Q: What does HSE06 give for Br3 F1 Ge2 (No. 12)?
A: The theoretical minimum direct band gap is 3.38 eV and the theoretical band gap with SOC is 3.24 eV.